Computed values

Formula & Space group & Functional & Result \\
\hline
Li4NH & I41/a & r²SCAN+D4 & conventional cell volume (24 atoms) 227.0 Å³ \\
HfZrMo$_{2}$Si$_{2}$ & #26 & DFT (PBEsol) & unit cell volume 196.1 Å³; number of atoms in the cell 12 \\
KSrBiZrO$_{6}$ & #216 & hybrid DFT (HSE06) & unit cell volume 565.6 Å³; number of formula units Z 4; volume per atom 14.14 Å³ \\
Ti$_{2}$Pd$_{3}$ & #12 & r²SCAN+rVV10 & cell volume V (10 atoms) 150.7 Å³ \\
L12-ordered CoPd$_{3}$ & - & PET-OMat-S (machine-learned potential) & cell volume (Z = 1) 57.63 Å³ \\
Sr2RhSi & R3m & r²SCAN+rVV10 & cell volume (hexagonal axes, 12 atoms) 374.0 Å³ \\
TlGaO$_{2}$ & #46 & DFT (r2SCAN) & conventional cell volume (Z = 4) 251.2 Å³; volume per atom 15.70 Å³ \\
RbNiI$_{3}$ & #194 & r²SCAN+U+rVV10 & unit cell volume (10 atoms) 357.5 Å³; volume per atom 35.75 Å³ \\
Co$_{2}$CuAl$_{4}$ & #166 & optPBE-vdW & cell volume V (hexagonal axes) 281.7 Å³; number of atoms in the cell 21 \\
InGa$_{5}$As$_{3}$Sb$_{3}$ & #156 & N12 & unit cell volume 318.1 Å³; number of formula units Z 1 \\
Na$_{3}$Mg$_{2}$Hf$_{2}$O$_{6}$N & #12 & DFT (r2SCAN) & unit cell volume (Z = 2) 316.1 Å³ \\
Sn$_{3}$Si$_{7}$ & #160 & GFN1-xTB (tight binding) & unit cell volume (hexagonal axes, 30 atoms) 742.8 Å³; volume per atom 24.76 Å³ \\
AgCrOF$_{5}$ & #8 & DFT (r2SCAN) & volume of the unit cell (Z = 2) 202.4 Å³; volume per atom 12.65 Å³ \\
Na2Mn4Zn2O7 & P42/mnm & PBE+U & unit cell volume (Z = 2) 414.9 Å³ \\
Cs$_{3}$PO$_{3}$Se & #11 & DFT (r2SCAN) & unit cell volume (16 atoms) 415.7 Å³ \\
TiIrNi$_{2}$Si$_{4}$ & #6 & PW91 & unit cell volume (Z = 1) 105.5 Å³ \\
BaCaHf$_{2}$O$_{6}$ & #121 & DFT-LDA & conventional cell volume 263.3 Å³; number of formula units Z 2 \\
La$_{4}$AuBr$_{5}$ & #12 & r²SCAN+rVV10 & cell volume V 668.0 Å³; number of formula units Z 2 \\
BiSbS2F2 & Pmn21 & r²SCAN+D3(BJ) & unit cell volume (Z = 2) 224.3 Å³ \\
Y$_{3}$Mg$_{3}$PtCuAg & #174 & DFT (r2SCAN) & cell volume 198.6 Å³; number of formula units Z 1 \\
Ta$_{2}$Mo$_{4}$B$_{3}$C & #38 & PET-MAD-S 1.6 (machine-learned potential) & unit cell volume (Z = 2) 233.2 Å³; volume per atom 11.66 Å³ \\
IrSe$_{2}$ & #62 & DFT (r2SCAN) & volume of the unit cell 238.4 Å³; number of formula units Z 4; volume per atom 19.87 Å³ \\
HfWS$_{2}$Te$_{2}$ & #156 & DFT-LDA & volume of the unit cell 132.8 Å³; number of atoms in the cell 6 \\
HfSnS$_{2}$Se$_{2}$ & #6 & PBE+D3(BJ) & volume of the conventional unit cell 143.5 Å³; number of atoms in the cell 6; volume per atom 23.92 Å³ \\
ReB & #63 & DFT (r2SCAN) & volume of the unit cell 80.32 Å³; number of atoms in the cell 8; volume per atom 10.04 Å³ \\
Pt2S2SeTe & Pm & HSE06+D3(BJ) & unit cell volume 111.9 Å³; number of formula units Z 1 \\
CrAg$_{3}$ & #139 & mBEEF & conventional cell volume 136.4 Å³; number of formula units Z 2; volume per atom 17.05 Å³ \\
chalcopyrite CuAlS2 & I-42d & PET-OMAD-S (machine-learned potential) & cell volume (16 atoms) 288.8 Å³ \\
Fe$_{3}$Co$_{3}$Si$_{2}$ & #160 & DFT (r2SCAN) & unit cell volume (hexagonal axes, Z = 3) 260.4 Å³ \\
SrPt$_{2}$Zn$_{3}$ & #12 & DFT (PBEsol) & volume of the conventional unit cell (Z = 4) 459.3 Å³; volume per atom 19.14 Å³ \\
Sr$_{2}$PtLi & #160 & hybrid DFT (HSE06) & unit-cell volume (hexagonal axes) 397.5 Å³; number of formula units Z 3 \\
A15 V$_{3}$Ir & - & hybrid DFT (HSE06) & volume of the conventional unit cell 106.0 Å³; number of formula units Z 2 \\